First-principles data

TiZn5Sb in P4/mmm | DFT-HSE06 | wavenumber of the lowest-lying optical phonon at the Brillouin zone centre (negative if imaginary) 68.82 cm-1
Nd₂Tb₄O₁₀ in C2/m | DFT-r2SCAN | crystal density 7.93 g/cm^3 | decomposition energy (negative if stable) 49 meV per atom
lithium gallosilicate bromide sodalite (Ga₃Li₄Si₃O₁₂Br) | DFT-r2SCAN | NLO coefficient d_powder 0.61 pm/V | maximum second-order NLO coefficient d for co-polarized fundamental and SH waves 0.84 pm/V | refr. index 1.603 | Miller's ratio 0.159 pm/V
TiIr2Ga in Fm-3m, on the lattice of MnIr2Ga | HSE12 | electronic DOS in a window of about ±0.2 eV centered on the Fermi energy 0.711 states/eV per atom | average vF 2.952 10⁵ m/s
InAuTi in F4̄3m, elements: metals | DFT-r2SCAN | lowest formation energy of an AB + BA antisite defect pair 2.16 eV
NiNb₃Si₃ in C2/m | DFT-r2SCAN | reflectance at 450 nm 47 % | reflectance at 550 nm 50 % | reflectance at 633 nm 52 % | reflectance at 650 nm 53 %
SbTe₂ in P3̄m1 | r2SCAN+rVV10 | principal EFG component Vzz at the Sb site 4.79 ×10²¹ V/m² | η of the EFG at Sb 0.00 | modulus of the antimony nuclear quadrupole coupling e²Qq/h 62.8 MHz | highest NQR transition frequency for Sb 18.9 MHz | principal EFG component Vzz at the Te site 9.34 ×10²¹ V/m² | η of the EFG at Te 0.00
Y₈C₃N₁₂ in P2₁/m | DFT-HSE06 | cell volume per atom 14.8 Å^3/atom
β-Ga₂O₃, fluorine-carbon pair (F_O–C_O) | DFT-HSE06 (remark: the host may rearrange around C_O–F_O(+3)) | transition level (3+/+) above Ev 2.06 eV | transition level (3+/+) below Ec 2.12 eV
Fe2CoGe in P4/mmm | BEEF-vdW | bulk modulus K 178 GPa
LuYO3 in C2 | DFT-r2SCAN (remark: signs depend on the cell's orientation) | piezoelectric stress coefficient e34 -0.01 C/m² | piezoelectric stress coefficient e36 0.00 C/m²
InPt₅Sb in P4/mmm | DFT-r2SCAN | principal EFG component Vzz at the In site -1.12 ×10²¹ V/m² | η of the EFG at In 0.00 | modulus of the indium nuclear quadrupole coupling e²Qq/h 21.0 MHz | highest NQR transition frequency for In 3.50 MHz | principal EFG component Vzz at the Sb site -1.72 ×10²¹ V/m² | η of the EFG at Sb 0.00
olivine-type Mg₂SiS₄ | DFT-HSE06 | calculated minimum direct energy gap 4.03 eV | calculated band gap with SOC 4.02 eV
GeNTe in C2/m, (023) slab, top layer a half-occupied layer of Te, then Ge, Ge, 2 Te and Ge, from the bulk band edges | DFT-HSE06 | conduction band minimum below the vacuum level 3.65 eV
InScY₂N₄ in P4/mmm, (001)-plane biaxial strain: +3%, cell clamped out of plane | DFT-r2SCAN | wavenumber of the lowest-lying optical phonon at the Brillouin zone centre (negative if imaginary) -214.4 cm-1
AlGa₂NP₂ in I4̄m2, (100) slab, 5.5 Å thick film | DFT-PBEsol | specific surface energy 1.01 J m-2
In₄SiO₈ in C2/m | MACE-MPA-0 (machine-learned potential) | wavenumber of the lowest-lying optical phonon at the Brillouin zone centre (negative if imaginary) -286.2 cm-1
wurtzite CdS in P63mc, S vacancy, in the growth that favours it most | r2SCAN+rVV10 with HSE06 band edges (remark: further charges may be stable) | energy of defect formation with the Fermi level at the gap centre 1.24 eV
CuLaSrS₃ in Pnma, temperature: 300 K | DFT-r2SCAN | force from third-order IFCs as % of that from second-order IFCs at classical thermal displacements 20 | four-phonon percentage of the total scattering rate of heat-carrying phonons 6 | tunnelling contribution as a percentage of thermal conductivity 10
MnBiSe₂Br in C2/m | r2SCAN+rVV10 | calculated minimum direct energy gap 1.51 eV | calculated band gap with SOC 0.89 eV
Ca₅Na₂Si₄S₈ in P3̄m1 | r2SCAN+rVV10 | calculated Kane parameter Ep for the transition across the lowest direct bandgap 3.11 eV
anticotunnite Li₂O, carbon-for-oxygen substitution | DFT-HSE06 (remark: further charges may be stable) | double acceptor level (-/2-) above Ev 4.73 eV | double acceptor level (-/2-) below Ec 2.76 eV
Pd₃Ca₂As in R3̄m | r2SCAN+rVV10 | cell volume per atom 18.5 Å^3/atom
YZr3Co8 in R3m | DFT-r2SCAN | rigidity modulus 68.2 GPa | elastic modulus (E) 178 GPa | ν 0.30 | crystal density 8.09 g/cm^3 | hydrostatic bulk modulus 151 GPa | universal anisotropy factor AU 0.30